Calculated properties

1. Sc2Fe2CP2 [C2/m]: r²SCAN ΔEf -0.83 eV atom⁻¹
2. rhombohedral ordered Ba0.8Sr0.2Te [R-3m], positive charge carriers (holes): HSE06 with spin–orbit coupling thermopower at 600 K for a doping level of 1e+18 cm⁻³ 553 μV/K, thermopower at 600 K for a doping level of 1e+19 cm⁻³ 355 μV/K, thermopower at 600 K for a doping level of 1e+20 cm⁻³ 168 μV/K, thermopower at 600 K for a doping level of 1e+21 cm⁻³ 69 μV/K
3. Se-Sn glass (5 at.% Sn, balance Se): r2SCAN+rVV10 (remark: a learned potential made the glass) mass density (ρ) 4.28 g cm⁻³
4. GaP [F-43m], Sn migration by the interstitial mechanism, zinc-blende, charge 0: HSE06 migration energy (Em) for three-dimensional transport 1.09 eV
5. La8Ag2In [C2/m]: r²SCAN CIE L* 85, CIELAB a* (+ red, − green) -2, CIELAB b* 5, chroma in the CIE L*a*b* colour space 5
6. Ba4SbTe2Br [I4/mmm]: PET-OMAD-S+D3(BJ) (machine-learned potential) shear modulus (VRH average) 16.08 GPa, Young's modulus E in the Hill approximation 41.26 GPa, stiffness matrix element C11 85.88 GPa, stiffness matrix element C12 6.45 GPa, stiffness matrix element C13 6.99 GPa, stiffness matrix element C33 73.37 GPa
7. tetragonal VTl2F4 [I4/mmm], biaxially strained by -3% in the (110) plane: GGA-PBEsol average DOS within approximately ±0.2 eV of the Fermi level 0.440 states/eV per atom, DOS spin polarization near EF 75.11 %, maximum local spin moment 1.952 μ_B, energy relative to the unstrained structure 6.189 meV per atom, mean biaxial stress (tension positive) -2.034 GPa
8. Na2AgZnF8 [P-1]: r²SCAN nearest-neighbour Zn–F distance 1.83 Å, nearest-neighbour Ag–F distance 1.92 Å, nearest-neighbour Na–F distance 2.23 Å
9. hexagonal Sc4C2BiP [P-6m2]: r²SCAN wavelength at the reflectance minimum 720 nm, reflectivity at the bottom of the spectral dip 39 %
10. hexagonal W6C5 [P63/mcm]: r²SCAN calculated density 15.98 g cm⁻³, energy of cohesion 7.88 eV atom⁻¹, DOS at EF 0.313 per eV per atom
11. monoclinic Ca3Pd3Ga8 [C2/m]: r²SCAN plasma frequency ωp 3.54 eV, Fermi velocity vF (rms) 5.54 ×10⁵ m/s, ρλ 23.7 ×10⁻¹⁶ Ω m², minimum plasma frequency 2.54 eV, ωp,max 4.59 eV, product of bulk resistivity and mean free path (ρ0λ) along the optimal axis 14.4 ×10⁻¹⁶ Ω m²
12. MnGaAl2 [I4/mmm]: r²SCAN average volume per atom 14.6 Å^3/atom
13. tetragonal BaAg2BiAs [P4/nmm]: r2SCAN+rVV10 density of states at the Fermi energy including spin-orbit interaction 0.27 per eV per atom
14. rhombohedral Mg4PtAu2 [R-3m]: r²SCAN Bader partial charge averaged over Mg sites 1.58 e, Bader partial charge averaged over Pt sites -1.94 e, Bader partial charge averaged over Au sites -2.20 e
15. wolframite-type ScTaO4 [P2/c], Co on Sc's site: r2SCAN with HSE06 band edges ZPL position for electron capture by a center of charge 0 3.50 eV, E_rel (e⁻ capture at q = 0) 0.74 eV, average vibrational quantum for electron capture by a centre of charge 0 77 meV, Huang–Rhys factor S (lower bound, electron capture, q = 0) 9.6, classical energy barrier to non-radiative electron capture by the defect in charge state 0 2.57 eV, PL band maximum ħω_max for radiative capture of a CBM electron in charge state 0 2.76 eV
16. trigonal SrZn2Bi2 [P-3m1]: r2SCAN+rVV10 solar absorptance of an opaque sample 57 %, T_lum (film thickness 10 nm) 24 %, width of the hyperbolic region 0.00 eV, average interband dielectric loss factor ε″ over the 800–2500 nm band 4.7